1. Bi4GeSe7 (P-3m1): G0W0@r2SCAN (with r2SCAN's spin-orbit coupling added) calculated min. direct gap (G0W0, incl. SOC) 0.33 eV, lowest direct bandgap relative to the fundamental bandgap (one-shot GW with spin-orbit interaction) 0.00 eV
2. cubic PtGaNb6 (#200): PBEsol calculated band gap Eg 0.0 eV
3. orthorhombic CaCl2 (Pnnm): r2SCAN+rVV10 shifted to the HSE06 gap long-wavelength refractive index 1.66, ε_inf 2.76, refractive index at 589 nm 1.68, double refraction at long wavelengths 0.024, Δn(589 nm) 0.025, constringence 49; vs lab value: refractive index 1.52 (at 589 nm, 298 K)
4. Y3AsS6 (Cmc21): r2SCAN shifted to the HSE06 gap refractive index n along [100] at λ = 589 nm 2.72, index of refraction for b-polarized light (589 nm) 2.78, index of refraction for c-polarized light (589 nm) 2.91
5. trigonal YCa2Te3 (#164): HISS elastic stiffness c33 76.80 GPa, elastic stiffness c44 39.42 GPa, Poisson's ratio (Hill) 0.244, polycrystalline longitudinal sound velocity 4.208 km/s, shear sound speed (polycrystalline) 2.448 km/s, Debye temperature from elastic constants 257.5 K
6. hexagonal Bi2SnIn3Ca3 (#189): r2SCAN+rVV10 cell volume per atom 30 Å³/atom
7. tetragonal Mn2Ba2RbF11 (#139): r2SCAN+U electron effective mass in the ab plane 4.0 m0
8. orthorhombic K3BrI2 (#44): PET-OMAD-S (machine-learned potential) wavenumber of the lowest-lying optical phonon at the Brillouin zone centre (negative if imaginary) 16.32 cm^-1
9. triclinic ZrHf3O8 (#2), chlorine in an interstitial position: the study of a defect (r2SCAN, against HSE06's band edges) defect formation energy at mid-gap under the most favorable growth conditions 4.77 eV, interstitial E_f at EF = Eg/2 (elemental chemical potential) 3.57 eV
10. monoclinic ZnCo5 (#12): r2SCAN Co 3d electron count per atom (filled states) 7.8, cobalt 3d band centre (filled states only, Fermi level at zero) -2.87 eV, Zn 3d electron count per atom (filled states) 9.9, zinc 3d band centre (filled states only, Fermi level at zero) -7.78 eV
11. Ba2ZnSi2O7 (C2/c): HSE06 calculated minimum direct energy gap 6.06 eV, calculated band gap in the presence of spin-orbit coupling 5.92 eV
12. tetragonal InNi2Ti (#123): LDA N(E) within ~0.2 eV of EF 0.575 states/eV per atom, average Fermi velocity 3.381 10⁵ m/s
13. Sc8C3S4F (R-3m): r2SCAN Vzz(C) -0.29 ×10²¹ V/m², EFG asymmetry parameter η at the C site 0.67, Vzz(F) -0.91 ×10²¹ V/m², EFG asymmetry parameter η at the F site 0.00
14. MnCo2Ru (P4/mmm): r2SCAN ωp 4.00 eV, rms Fermi velocity ⟨v_F²⟩^(1/2) 3.40 ×10⁵ m/s, λ × ρ0 12.1 ×10⁻¹⁶ Ω m², smallest intraband plasma frequency 3.90 eV, maximum Drude plasma frequency 4.19 eV, resistivity scaling figure of merit ρλ for the best axis 10.9 ×10⁻¹⁶ Ω m²
15. LaTiAlGe2 (I-4m2), Mo substituting for Ti, 1 in 5: r2SCAN lattice parameter a 4.090 Å, unit-cell edge length c 12.07 Å, average nearest-neighbor distance at the 8-coordinate dopant site 2.723 Å, relative change in volume per atom -0.653 %
16. β-YbLaS3: r2SCAN N(EF) including spin-orbit coupling 0.23 per eV per atom
17. tetragonal TiHfN2 (#141): PBEsol+SOC superconducting critical temperature Tc at μ* = 0.10 15 K, superconducting critical temperature Tc at μ* = 0.16 9.1 K
18. monoclinic FeCaAs2O7 (#14): r2SCAN+U formation energy -1.9 eV per atom
19. P-3m1 HfS2(0001)/I-42d AgAlS2(110): r2SCAN+rVV10 work of separation (WoS) 0.20 J/m2, shortest distance across the interface 3.33 Å, interface dipole Δ -0.01 eV
20. monoclinic ULi2Br6 (#12): r2SCAN+U upper limit of the phonon spectrum 305 cm^-1, maximum longitudinal phonon frequency at the Gamma point 302 cm^-1, ⟨ωph⟩ 116 cm^-1, Debye temperature from the mean lattice vibrational frequency 222 K, maximum phonon gap width Δω_max 20 cm^-1, ZPVE 21.6 meV/atom
21. trigonal La2GeI2 (#164), 2D form, 3-layer: r2SCAN+rVV10 surface EA 4.5 eV
22. monoclinic AuMgAgO4 (#15), temperature: 300: Boltzmann equation in PET-MAD, on a structure that the potential relaxed and DFT didn't off-diagonal fraction κOD/κL at 300 K (phonon Boltzmann transport, MLFF) 10.22 %, 4-phonon scattering normalised by total scattering for heat-transporting modes at 300 K (phonon Boltzmann equation, MLFF) 12.9 %, phonon mean free path at 50% cumulative lattice thermal conductivity at 300 K (BTE, machine-learning potential) 15.3 nm, κL along a at 300 K (MLIP, BTE) 3.31 W/(m K), MLIP-BTE κl ∥ b at 300 K 2.72 W/(m K), c-axis lattice thermal conductivity at 300 K from the Boltzmann transport equation with a machine-learned potential 4.62 W/(m K)
23. Pt0.95Mo0.05Se2 (#164), random solid solution: r2SCAN+rVV10 cell volume per atom 21 Å³/atom
24. orthorhombic PtTa5 (#65): r2SCAN+SOC N(E) within ~0.2 eV of EF 0.744 states/eV per atom
25. orthorhombic IrMo2Ti3 (#65): r2SCAN Ti 3d electron count per atom (filled states) 2.8, titanium 3d band centre (filled states only, Fermi level at zero) -1.76 eV, Mo 4d electron count per atom (filled states) 5.5, molybdenum 4d band centre (filled states only, Fermi level at zero) -1.73 eV, Ir 5d electron count per atom (filled states) 7.9, iridium 5d band centre (filled states only, Fermi level at zero) -3.37 eV
26. rhombohedral ScCsSeTe (#160): PBEsol mh* (harmonic average over directions) 0.366 m0, shear modulus (VRH average) 20.39 GPa, E_Hill 51.52 GPa, elastic stiffness c11 59.62 GPa, elastic stiffness c12 22.62 GPa
27. monoclinic As2SeS2 (#14): r2SCAN+SOC (remark: The undoped crystal's own electrons and holes change the coefficient by 10 μV/K or more up to 10¹⁸ per cm³ at 900 K, and the second set's often at heavier doping and lower temperature too. Those values hang on the gap, and on giving electrons and holes the same relaxation time. r2SCAN usually makes a gap too narrow. HSE06 gives these bands a gap of 1.80 eV) thermoelectric power of the undoped crystal at 600 K -321 μV/K, thermoelectric power of the undoped crystal at 900 K -291 μV/K
28. In3Al5O12 (Ia-3d): r2SCAN+SOC r2SCAN Eg w/ SOC 3.27 eV
29. TiO2 (Pnma): r2SCAN Ti 3d electron count per atom (filled states) 2.0, DOS-weighted average of E − E_VBM over occupied Ti 3d states -2.74 eV, O 2p electron count per atom (filled states) 4.9, DOS-weighted average of E − E_VBM over occupied O 2p states -1.96 eV
30. tetragonal Sn3Pt4MgLa2 (#115): r2SCAN Sn 5s electron count per atom (filled states) 1.4, tin 5s band centre (filled states only, Fermi level at zero) -8.00 eV, Sn 5p electron count per atom (filled states) 2.9, tin 5p band centre (filled states only, Fermi level at zero) -3.30 eV
31. zircon-type ZrSiO4, oxygen-site nitrogen next to silicon-site aluminum: HSE06 (remark: Al_Si–N_O(+6) has rearranged away from the named sites; Al_Si–N_O(+6) may not be converged; N_O(+5) can rearrange into a lower defect; N_O(+5) may not be converged; the host may rearrange around N_O(+5)) binding energy Eb (energy cost of separating the pair) for Al_Si (q = +1) + N_O (q = +5) -> (Al_Si-N_O) (q = +6) 5.52 eV
32. CaPtAu (Imma): r2SCAN volume-normalised absorption cross-section of a small spherical particle in water over 400–700 nm 20 μm²/μm³, volume-normalised absorption cross-section of a small spherical particle in water over 700–1350 nm 4.5 μm²/μm³